Computed values

Li(110)/Nb(110) junction
functional: r²SCAN+rVV10
work of separation: 1.93 J m⁻²
closest atomic contact across the interface: 2.94 Å
Φ(Li) − Φ(Nb): -1.48 eV

orthorhombic RbMgAuSe$_{2}$ (Cmme, orthorhombic), at the lattice parameters of RbMgAuTe$_{2}$
functional: SOGGA
mean electronic dielectric constant ε$_{∞}$: 4.756
directionally averaged long-wavelength refractive index: 2.181

triclinic TaO$_{2}$(NO$_{3}$) (P$\bar{1}$, triclinic)
functional: r²SCAN+rVV10
crystal density: 5.21 g/cc
signed distance to the hull of all other phases (positive above): 30 meV/atom
cohesive energy (E$_{coh}$): 5.55 eV per atom

Ti5Au6Al (Immm)
functional: r2SCAN meta-GGA
mean atoms-in-molecules (AIM) basin volume for Ti: 11.0 Å^3
mean atoms-in-molecules (AIM) basin volume for Au: 23.7 Å^3
mean atoms-in-molecules (AIM) basin volume for Al: 5.8 Å^3

orthorhombic BaFe(PO$_{4}$)(OH) (P2$_{1}$2$_{1}$2$_{1}$, orthorhombic)
functional: r²SCAN+U
EFG V$_{zz}$ (Ba): -7.93 ×10²¹ V/m²
(V$_{xx}$ − V$_{yy}$)/V$_{zz}$ at the Ba site: 0.37
magnitude of the Ba quadrupole coupling constant: 45.3 MHz
frequency of the uppermost Ba NQR line: 23.1 MHz
EFG V$_{zz}$ (Fe): 9.21 ×10²¹ V/m²
(V$_{xx}$ − V$_{yy}$)/V$_{zz}$ at the Fe site: 0.85

trigonal RbAgSbCl$_{6}$ (P312, trigonal)
functional: HSE06 hybrid DFT
maximum absolute local magnetic moment on Sb (atomic-sphere integration): 0.19 Bohr magnetons
maximum absolute local magnetic moment on Cl (atomic-sphere integration): 0.10 Bohr magnetons

tetragonal BaLa$_{5}$Te$_{8}$ (I$\bar{4}$, tetragonal)
functional: r²SCAN+rVV10
occupied Te 5s band center relative to the Fermi level: -12.07 eV
occupation n_5p per Te atom: 4.6
occupied Te 5p band center relative to the Fermi level: -3.74 eV

rhombohedral CeIn$_{2}$GaI$_{6}$ (R3, rhombohedral)
functional: r²SCAN+U
VB effective density of states at 300 K: 2.4e+19 cm^-3
energy separation to the next valence band of the same spin: 0.17 eV
energy offset to the valence-band maximum of the other spin channel: 0.01 eV

orthorhombic Ba$_{2}$CaPd$_{3}$O$_{6}$ (Fmmm, orthorhombic), calcium-on-barium antisite, 8f site at (0.25, 0.25, 0.25), most favorable growth conditions for the defect
functional: r²SCAN with HSE06 band edges
remark: further charges may be stable
energy of defect formation with the Fermi level at the gap centre: 1.01 eV

Sr2Mg6IrPt (Fm-3m)
functional: r2SCAN meta-GGA
imaginary dielectric function ε$_{2}$ (interband only) at 3 eV: 10
imaginary dielectric function ε$_{2}$ (interband only) at 5 eV: 3.4

cinnabar-type mercury selenide, fluorine at the selenium position, optimal growth conditions for forming the defect
functional: r²SCAN+rVV10 with HSE06 band edges
energy of defect formation with the Fermi level at the gap centre: 0.60 eV

PbCr3S5 (C2/m)
functional: r2SCAN meta-GGA
total spin magnetization with SOC: 0.11 μB per formula unit

tetragonal KLi$_{2}$PS$_{4}$ (I$\bar{4}$2m, tetragonal)
functional: SevenNet-0 (machine-learned potential)
mean atomic volume: 22.1 Å^3/atom

amorphous Y$_{40}$O$_{60}$ (at.%), interstitial carbon, site average
functional: HSE06 hybrid DFT
remark: this method missed its lab check; a learned potential made the glass; often inside a band
vertical transition level (+2 → +3) relative to the valence band maximum: -0.37 eV
vertical charge transition level below the CBM, charge +2 to +3: 5.53 eV
vertical transition level (+1 → 0) relative to the valence band maximum: 5.21 eV
vertical charge transition level below the CBM, charge +1 to 0: -0.09 eV

cubic TiTaCo$_{2}$ (Fm$\bar{3}$m, cubic)
functional: r2SCAN meta-GGA
average Ti Bader charge: 1.36 e
average Ta Bader charge: 0.76 e
average Co Bader charge: -1.06 e

tetragonal MnPdP (P4/nmm, tetragonal), (100) surface, 5.4 Å slab
functional: r2SCAN meta-GGA
total magnetic moment per atom: 1.21 μ_B/atom

hexagonal Ba$_{3}$Rh(CN)$_{3}$ (P6$_{3}$/m, hexagonal), (10$\bar{1}$0) surface, outermost layer N, subsurface Ba, from the bulk band edges
functional: r2SCAN meta-GGA
E$_{vac}$ − E$_{VBM}$: 1.84 eV

rhombohedral Mg$_{2}$Zn$_{5}$O$_{7}$ (R3m, rhombohedral)
functional: r2SCAN meta-GGA
formation enthalpy: -1.97 eV per atom

SrPdTl2 (Cmcm)
functional: r2SCAN meta-GGA
plasma frequency: 4.44 eV
root-mean-square Fermi velocity: 5.98 ×10⁵ m/s
electrical resistivity times electron MFP: 16.3 ×10⁻¹⁶ Ω m²
smallest principal plasma frequency: 3.93 eV
maximum Drude plasma frequency: 4.87 eV
ρ$_{0λ}$ along the best axis: 13.3 ×10⁻¹⁶ Ω m²

Sc2W3O12 (Pbcn), interstitial W
functional: HSE06 hybrid DFT
E(+1/0) - E$_{VBM}$: 4.68 eV
E$_{CBM}$ - E(+1/0): 1.07 eV
E(0/-1) - E$_{VBM}$: 4.88 eV
E$_{CBM}$ - E(0/-1): 0.87 eV

monoclinic NiAu$_{2}$F$_{8}$ (P2$_{1}$/c, monoclinic)
functional: r²SCAN+U
total magnetic moment per atom: 0.00 μ_B/atom

Zr2In9 (P-3m1)
functional: r2SCAN meta-GGA
single-crystal elastic constant C11: 111 GPa
single-crystal elastic constant C12: 52.7 GPa
single-crystal elastic constant C13: 43.9 GPa
single-crystal elastic constant C33: 73.9 GPa
single-crystal elastic constant C44: 26.4 GPa
single-crystal elastic constant C14: 3.8 GPa

hexagonal sodium peroxide (NaO) (P6$_{3}$/mmc, hexagonal), pressure: 3 GPa
functional: r2SCAN meta-GGA
min. optical phonon freq. at Γ (imag. as negative): 122.7 cm^-1
mean electronic dielectric constant ε$_{∞}$: 2.486
directionally averaged long-wavelength refractive index: 1.577
n$_{e}$ − n$_{o}$: 0.207

orthorhombic AgGe$_{2}$Te$_{3}$ (Immm, orthorhombic)
functional: r²SCAN+rVV10
single-crystal elastic constant C11: 95.5 GPa
single-crystal elastic constant C12: 27.0 GPa
single-crystal elastic constant C13: 56.4 GPa
single-crystal elastic constant C22: 137 GPa
single-crystal elastic constant C23: 28.4 GPa
single-crystal elastic constant C33: 90.7 GPa